DFT results

- Ru3Ir (space group Pmmn): r²SCAN mean Bader basin volume (Ru) 13.1 Å³, mean Bader basin volume (Ir) 15.3 Å³
- La<sub>9</sub>ScMg<sub>2</sub> (space group No. 123): r²SCAN field gradient Vzz (Mg) 0.15 ×10²¹ V/m², field gradient's asymmetry (Mg) 0.00, quadrupole coupling size (Mg) 0.721 MHz, highest NQR line (Mg) 0.216 MHz
- TaNb<sub>3</sub> (space group No. 129): SevenNet-0 (machine-learned potential) shear modulus (Hill average) 7.58 GPa, Young's modulus (Hill average) 22.42 GPa, elastic constant C11 215.7 GPa, elastic constant C12 163.7 GPa, elastic constant C13 163.6 GPa, elastic constant C33 217.4 GPa
- Pb on Si(111): r²SCAN interface energy 0.62 J/m²
- Sr<sub>5</sub>Ag<sub>2</sub>Ga (space group No. 140): r²SCAN resistivity times mean free path along worst axis 36.6 ×10⁻¹⁶ Ω m², spin polarisation of current 14 %
- MgAg<sub>4</sub>Sn (space group No. 65): r²SCAN states at the Fermi level per eV per atom of its element (Ag 4d) 0.042, states at the Fermi level per eV per atom of its element (Sn 5s) 0.065, states at the Fermi level per eV per atom of its element (Sn 5p) 0.58
- Ta3VMn2 (space group P4/mmm): r²SCAN field gradient Vzz (V) 1.94 ×10²¹ V/m², field gradient's asymmetry (V) 0.00, quadrupole coupling size (V) 2.44 MHz, highest NQR line (V) 0.523 MHz, field gradient Vzz (Mn) -1.09 ×10²¹ V/m², field gradient's asymmetry (Mn) 0.00
- rutile MgF<sub>2</sub> (space group No. 136): r²SCAN calculated least direct gap 8.10 eV; vs experiment: band gap = 12.2 eV
- brookite TiO2 (space group Pbca), (010) surface, ending in O over Ti, from the bulk band edges: r²SCAN surface ionization energy 7.98 eV; vs experiment: TiO2 (phase not stated): surface ionisation energy = 7.3 eV
- In<sub>4</sub>Br<sub>7</sub> (space group No. 166): r²SCAN+rVV10 mean Bader basin volume (In) 27.5 Å³, mean Bader basin volume (Br) 38.0 Å³
- Ca<sub>2</sub>Al<sub>3</sub>O<sub>5</sub>(OH)<sub>3</sub> (space group No. 64): r²SCAN bulk modulus 94 GPa
- WMoSeS<sub>3</sub> (space group No. 156), T = 600 K: r²SCAN+rVV10 median speed (heat carriers along the worst direction) 1.5 km/s, median lifetime (heat carriers along the worst direction) 92 ps